NbW₂Se₆ in No. 8
functional: rVV10
cell volume (Z = 2): 391.2 Å³

3R-moly disulfide in No. 160
functional: rev-vdW-DF2
unit cell volume (hexagonal axes, Z = 3): 159.8 Å³
volume per atom: 17.76 Å³

RbK2CoO4 in I-42m
functional: r²SCAN+U
unit cell volume: 296.6 Å³
number of formula units Z: 2

Ga₅AlAs₅Sb in No. 156
functional: PBEsol
unit-cell volume: 283.9 Å³
number of formula units Z: 1

TaGa in P21/m
functional: rMS-RPBEl
volume of the conventional unit cell (4 atoms): 64.63 Å³

PdPt₃Ge₂ in No. 26
functional: PBEsol
unit cell volume (Z = 2): 183.2 Å³

Zr₃Ti₃AgIn in No. 146
functional: LDA
unit cell volume (hexagonal axes, 24 atoms): 440.5 Å³

La₂BiI₂ in No. 164
functional: r²SCAN
volume of the conventional unit cell (5 atoms): 209.5 Å³